First-principles data

| compound | space group | functional | real part of the dielectric constant at a wavelength of 633 nm | dielectric loss factor ε″ at 633 nm wavelength |
|---|---|---|---|---|
| Y3Mg3PdCuAg | P-6, No. 174 | r²SCAN | -10 | 17 |
| SrPdAl2 | Cmcm, No. 63 | r²SCAN | -5.4 | 9.0 |
| Fe2Al | Cmcm, No. 63 | r²SCAN | -3.5 | 13 |
| LaRuP2 | P21/m, No. 11 | r²SCAN | 5.5 | 17 |
| Au6Zn8Ga | R-3, No. 148 | r²SCAN | -10 | 24 |
| TaNb14Sn | P4/mmm, No. 123 | r²SCAN | -9.3 | 20 |
| BaCu2In | P63/mmc | r²SCAN | -6.9 | 11 |
| Ca2PtSi2 | C2/m, No. 12 | r²SCAN | 5.6 | 12 |